Calculated properties

[DFT-HSE06] Rb₂PtBr₂F₄ (I4/mmm): calculated least direct gap = 2.75 eV, calculated band gap with spin-orbit coupling = 2.57 eV, calculated least direct gap with spin-orbit coupling = 2.57 eV
[HSE06+D3] ZnAlSbTe (R3m): calculated least direct gap = 2.16 eV, calculated band gap with spin-orbit coupling = 1.91 eV, density = 5.10 g/cm³, energy above competing phases = 11 meV/atom
[DFT-HSE06] β-barium hexafluorozirconate: calculated least direct gap = 8.77 eV
[DFT-HSE06] In₅As₃S₃ (Pmm2): calculated least direct gap = 1.00 eV, calculated band gap with spin-orbit coupling = 0.98 eV
[GW (G₀W₀@r2SCAN)] ScSb₃Te₆ (R3̄m): calculated least direct gap = 1.25 eV, quasiparticle weight at valence top = 0.75, quasiparticle weight at conduction bottom = 0.73, calculated band gap with spin-orbit coupling = 1.07 eV, calculated least direct gap with spin-orbit coupling = 1.14 eV
[DFT-HSE06] BaTeF₆ (P1̄): calculated least direct gap = 5.74 eV
[DFT-HSE06] Cs₃Au₂Br (P4/mmm): calculated least direct gap = 2.59 eV, calculated band gap with spin-orbit coupling = 1.98 eV, calculated least direct gap with spin-orbit coupling = 2.28 eV
[DFT-HSE06] K₂Hf₂S₅ (C2/c): calculated least direct gap = 3.27 eV